crystal & symmetry & theory & remark & mean distance from Fe to its 8 nearest neighbours [Å] \\
\hline
V$_{5}$Fe$_{2}$Ru & Cmmm & DFT (r2SCAN) & doubtful: the cells may be in different spin or electronic states, so their differences needn't come from the stated change & 2.555 \\